monoclinic RuZnCl6 [C2/m, #12] | DFT-HSE06 | theoretical band-gap energy 2.12 eV
monoclinic BiCaS2Cl [C2/m, #12] | WC | theoretical band-gap energy 1.94 eV